We ran r2SCAN on Ti2MnCu (Fm-3m) and found that its cell volume (16 atoms) is 216.8 Å³.
We ran mBEEF on Al3BP3As (Pmm2) and found that its unit-cell volume is 147.7 Å³ and its number of atoms in the cell is 8.
When NaCaAlH6 (F-43m) is calculated with rSCAN, the volume of the unit cell is 360.2 Å³, the number of formula units Z is 4 and the volume per atom is 10.00 Å³.
We ran HSE06 on Ti6Ga2C (P-62m) and found that its conventional cell volume is 131.4 Å³ and its number of formula units Z is 1.
When Pb2Sb2O7 (Imma) is calculated with HSE06, the unit cell volume (Z = 4) is 612.8 Å³.
We ran PBEsol on CuIn2 (P-3m1) and found that its unit cell volume (3 atoms) is 60.19 Å³ and its volume per atom is 20.06 Å³.
We ran revPBE+D3 on CaB3O3(OH)5·4H2O (P21/c) and found that its cell volume is 968.6 Å³ and its number of formula units Z is 4.
When Hf4MoIr3 (Fmmm) is calculated with PBEsol, the unit cell volume (32 atoms) is 543.7 Å³ and the volume per atom is 16.99 Å³.
We ran r2SCAN on Zr3BeB5 (P-62m) and found that its unit cell volume (9 atoms) is 96.48 Å³ and its volume per atom is 10.72 Å³.
We ran PBEsol on AlGeO3 (P-31m) and found that its unit cell volume (10 atoms) is 117.2 Å³.
When Ba2AsCl (P4/mmm) is calculated with r2SCAN, the volume of the conventional unit cell is 143.9 Å³ and the number of atoms in the cell is 4.
We ran PBEsol on InAlBAs3 (P3m1) and found that its conventional cell volume is 128.1 Å³, its number of formula units Z is 1 and its volume per atom is 21.34 Å³.
When YMg2Ge2 (P4/mmm) is calculated with r2SCAN, the unit cell volume (Z = 1) is 104.5 Å³.
When CaCu2V2O8 (P21/c) is calculated with r2SCAN+U, the unit cell volume (52 atoms) is 675.0 Å³.
We ran r2SCAN on V5Si3 (I4/mcm) and found that its volume of the conventional unit cell is 410.9 Å³, its number of formula units Z is 4 and its volume per atom is 12.84 Å³.
We ran PBEsol on In5P3As2 (I-4m2) and found that its volume of the unit cell (20 atoms) is 530.0 Å³.
When SrW2O6 (C2/m) is calculated with PET-MAD-S 1.6 (machine-learned potential), the unit-cell volume is 251.6 Å³ and the number of formula units Z is 2.
When BaYAgSe3 (Cmcm) is calculated with r2SCAN+rVV10, the cell volume V (24 atoms) is 640.3 Å³.
We ran r2SCAN+rVV10 on Rh2TaVO8 (Imm2) and found that its unit-cell volume (24 atoms) is 253.4 Å³.
When Y4P2TeSe (C2/m) is calculated with PET-MAD-S 1.6 (machine-learned potential), the cell volume V is 803.5 Å³ and the number of formula units Z is 4.
When Ru3Co2Al5 (P4/mmm) is calculated with HISS, the cell volume V (10 atoms) is 122.6 Å³.
We ran r2SCAN on cuprite Cu2O and found that its unit cell volume is 77.26 Å³, its number of formula units Z is 2 and its volume per atom is 12.88 Å³.
When Al2PAs (R3m) is calculated with PBE, the unit cell volume (hexagonal axes) is 265.9 Å³ and the number of formula units Z is 3.
When NaYGe2O6 (C2/c) is calculated with r2SCAN, the cell volume V (40 atoms) is 544.8 Å³ and the volume per atom is 13.62 Å³.
When YAl3N4 (Pm-3m) is calculated with HSE06, the unit cell volume is 81.92 Å³ and the number of formula units Z is 1.
We ran HSE06 on NaHgP (P63/mmc) and found that its volume of the unit cell (Z = 2) is 139.9 Å³.
We ran rigid-ion Morse (force field) on TiGe3O8 (Immm) and found that its unit-cell volume (Z = 2) is 231.9 Å³.
We ran HSE12s on Sn3Si2 (Imm2) and found that its unit cell volume is 568.7 Å³, its number of formula units Z is 4 and its volume per atom is 28.43 Å³.
We ran r2SCAN+U on alpha-Mg2V2O7 (P21/c) and found that its unit cell volume (Z = 4) is 514.8 Å³.
When LaIrAl3 (I4mm) is calculated with r2SCAN, the volume of the conventional unit cell (Z = 2) is 202.0 Å³.
We ran r2SCAN on MgRuGa (Cmcm) and found that its cell volume V (12 atoms) is 187.2 Å³.
We ran RPBE on delta-TiN and found that its volume of the unit cell is 78.21 Å³, its number of atoms in the cell is 8 and its volume per atom is 9.776 Å³.